Computed values

Formula	Space group	Method	Remark	Magnetic moment per formula unit [μB]
ThNI	R-3m	r2SCAN+D4	-	0.00
Cr5Cu4Ge4	I4/m	PBE	another spin order may be lower	7.60
Li2SeCl6	C2	r2SCAN+rVV10	-	0.00
Sc2OsIn	P4/mmm	r²SCAN	-	0.00
Fe2AlSn	P4/nmm	r²SCAN	the magnetic order is undecided	4.81
Ir3Pt2Bi2Sb4	P-3m1	r2SCAN+D4	-	0.00
LiMgRh3Zn	P-6	r²SCAN	-	0.00
Cd4CuO5	I4/m	HSE06	other calculations of this phase find no net moment	1.0
Cr2TeO6	P4_2/mnm	r²SCAN	-	0.00
Cu2MnGeS4	Fmm2	r²SCAN	another spin order may be lower	5.00
CuTiS2	R3m	r2SCAN+rVV10	-	0.00
CrSnF4	C2/c	r2SCAN+U	-	0.00
Li3UO4	I4/mmm	LDA+U	other calculations of this phase find no net moment	1.00
vanadium-gallium (V3Ga)	P4/mmm	r²SCAN	-	0.00
K2InVI6	R3	r2SCAN+U+rVV10	-	0.00
La6Ir2O	P21/c	r²SCAN	-	0.00